DFT results

When Zr3Pd4Sb4 in I-42m is calculated with r2SCAN + spin-orbit coupling, the spin-orbit-induced spin splitting in the valence band is 0.00 meV, the linear-in-k valence-band spin-splitting parameter is 0.08 eV Å, the CB spin splitting is 0.00 meV and the conduction band spin splitting parameter αc is 0.08 eV Å.

We ran r2SCAN + spin-orbit coupling on Ca2PI in R-3m and found that its spin-orbit-induced spin splitting in the valence band is 0.00 meV, its linear-in-k valence-band spin-splitting parameter is 0.00 eV Å, its CB spin splitting is 0.00 meV and its conduction band spin splitting parameter αc is 0.00 eV Å.